Calculated properties

Compound & Space group & System & Theory & Result \\
\hline
C$_{12}$H$_{11}$Cl$_{2}$MnN$_{5}$O & Cc & - & r2SCAN+rVV10 & effective density of valence states at 300 K 9.3e+20 per cm³; distance to the next valence band of its spin 0.00 eV; distance to the valence top of the other spin 1.33 eV \\
Nb$_{2}$Ru$_{3}$Ge$_{2}$ & R3m & (10-11) surface plane, outermost layer half a plane of Ge, subsurface Ru, Nb, Ru, Ge and Ru & DFT-r2SCAN & work function 4.22 eV \\
HfMoSi & Ima2 & - & vdW-DF-C09 & density of states within about 0.2 eV of the Fermi level 0.567 states/eV per atom \\
LaAlO$_{3}$(0001) [R-3c] deposited on MoS$_{2}$(0001) [P6$_{3}$/mmc] & - & - & r2SCAN+rVV10 with HSE06 band edges & valence offset (film less substrate) -1.59 eV; conduction offset (film less substrate) 2.21 eV \\